DFT results

tetragonal Mg1 Ti4 Zn5 (P4/mmm, #123) | r²SCAN | log-log slope of magnetic moment versus volume: 0.79 | bulk modulus of elasticity: 101 GPa